Computed values

Within HSE06, Cl2 Cs1 I1 Li2 in P2₁/m is found to have a volume of the unit cell (Z = 2) of 397.8 Å³ and a volume per atom of 33.15 Å³.
Within PBEsol, F1 H1 Zr2 in P4̄m2 is found to have a cell volume of 56.07 Å³, a number of formula units Z of 1 and a volume per atom of 14.02 Å³.
MnGa2Sn6 in P-62m was studied in AM05 (remark: not the ground state), where its unit-cell volume (9 atoms) equals 200.4 Å³.
Within r2SCAN+U, F5 Fe1 K1 Rb2 in Fmmm is found to have a unit cell volume (Z = 8) of 1310 Å³ and a volume per atom of 18.20 Å³.
Mg1 S3 Sr2 in P3̄m1 was studied in HSE06, where its cell volume V (6 atoms) equals 143.3 Å³.
Within MS1, B19 WIr is found to have a volume of the unit cell of 58.50 Å³, a number of formula units Z of 2 and a volume per atom of 14.62 Å³.
Cu1 La2 Mn1 O6 in P1̄ was studied in r2SCAN+U, where its conventional cell volume equals 236.4 Å³ and its number of atoms in the cell equals 20.
Within PBEsol, Cd1 Te2 Zn1 in P3m1 is found to have a unit cell volume of 124.3 Å³, a number of atoms in the cell of 4 and a volume per atom of 31.07 Å³.
Within PET-OMat-S (machine-learned potential), elemental ruthenium (Ru) in Im3̄m is found to have a unit-cell volume of 28.60 Å³, a number of atoms in the cell of 2 and a volume per atom of 14.30 Å³.
WSi3C4 in Amm2 was studied in TM, where its cell volume V equals 176.0 Å³ and its number of formula units Z equals 2.
H1 Li1 S1 Zn1 in R3̄m was studied in PET-MAD-S 1.6 (machine-learned potential), where its conventional cell volume (hexagonal axes, 24 atoms) equals 344.4 Å³.
Within HSE06, Ge1 O6 Sb1 Y1 in P312 is found to have a volume of the conventional unit cell (9 atoms) of 108.7 Å³.
Ge3 Ni8 Si1 in Imm2 was studied in PBEsol, where its unit cell volume (24 atoms) equals 269.6 Å³.
Within PBEsol, BaLaNiRuO6 in R3 is found to have a unit cell volume (hexagonal axes) of 364.2 Å³ and a number of atoms in the cell of 30.
Within r2SCAN, B4 Tb1 W1 in Pbam is found to have a cell volume of 255.4 Å³ and a number of formula units Z of 4.
Bi2 Ca3 In1 N1 in Immm was studied in r2SCAN+rVV10, where its unit cell volume equals 356.2 Å³ and its number of atoms in the cell equals 14.
Mg1 S1 Se1 Zn1 in P3m1 was studied in PBEsol+U, where its volume of the unit cell equals 89.87 Å³, its number of formula units Z equals 1 and its volume per atom equals 22.47 Å³.
La2 Sc1 Ta1 in Pmm2 was studied in PBEsol, where its conventional cell volume (Z = 1) equals 102.0 Å³ and its volume per atom equals 25.49 Å³.
Within PET-OMAD-S (machine-learned potential), Ge2 Mg3 in P4/mbm is found to have a conventional cell volume (10 atoms) of 198.0 Å³ and a volume per atom of 19.80 Å³.
Within r2SCAN, Au1 In1 Sn2 in P4/mmm is found to have a volume of the conventional unit cell of 97.58 Å³ and a number of formula units Z of 1.
H8 I4 N2 in C2/m was studied in r2SCAN+rVV10, where its unit cell volume equals 568.1 Å³ and its number of atoms in the cell equals 28.
Nb1 Ni6 Zr1 in Cmmm was studied in PBEsol, where its cell volume (Z = 2) equals 196.6 Å³.
Ru1 W1 in Pmma was studied in PBEsol, where its cell volume (4 atoms) equals 58.14 Å³.
In1 Si31 Y16 in Fmm2 was studied in r2SCAN, where its unit cell volume (192 atoms) equals 3721 Å³.